Calculated properties

When BaAgAs (P-6m2) is calculated with r2SCAN+rVV10, the elastic constant (C11) is 117 GPa, the elastic constant (C12) is 43.6 GPa, the elastic constant (C13) is 21.6 GPa, the elastic constant (C33) is 85.0 GPa and the elastic constant (C44) is 24.4 GPa. We ran PBEsol on Lu2NbO8P (P-42m) (remark: doubtful: the cell and its end members may not have kept one structure) and found that its energy of mixing from LuPO4 and LuNbO4 in the P4/nbm structure is 19.95 meV/atom. We ran r2SCAN+rVV10 on amorphous Nb78La8Ta8Si6 oxide (remark: a learned potential made the glass) and found that its density is 4.560 g/cm³, its Young's modulus is 66.078 GPa, its mean coordination of the cations is 5.598, its mean bond length is 2.000 Å and its formation energy is -2.934 eV/atom. When PSbV6 (Pmna) is calculated with PBEsol+DMFT at 600 K with a fixed double counting, paramagnetic, the paramagnet's gap by DMFT is 0.0 eV, the mass enhancement by DMFT is 1.30, the electronic heat capacity coefficient γ by DMFT, per formula unit is 12.1 mJ/(mol K²), the largest instantaneous local moment along one axis by DMFT is 1.88 μB and the paramagnet's largest lasting local moment along one axis by DMFT is 0.20 μB. We ran r2SCAN+rVV10 on Ba2CaTe4Y (P2/m) (remark: metallic, and in good metals electrons carry most of the heat) and found that its bulk over shear modulus is 1.74, its longitudinal sound speed is 3.76 km/s, its transverse sound speed is 2.15 km/s, its mean sound speed is 2.38 km/s, its Debye temperature is 215 K and its minimum lattice thermal conductivity is 0.41 W/(m K). We ran r2SCAN+DMFT at 600 K with a fixed double counting, paramagnetic on Cu4Ni2P6Sr3 (Immm) and found that its paramagnet's gap by DMFT is 0.0 eV, its mass enhancement by DMFT is 1.12, its electronic heat capacity coefficient γ by DMFT, per formula unit is 13.9 mJ/(mol K²), its largest instantaneous local moment along one axis by DMFT is 0.97 μB and its paramagnet's largest lasting local moment along one axis by DMFT is 0.07 μB. We ran r²SCAN on C2Na2Pd (P-3m1) (300 K) and found that its frequency below which heat is carried (50%) is 72 cm-1. When (H3O)Fe(H5O2)F5·2H2O (Pc) is calculated with r2SCAN+U+rVV10, the hole mass (at 13° from c) is 14 m_e and the hole mass (at 13° from the normal to the bc plane) is 25 m_e.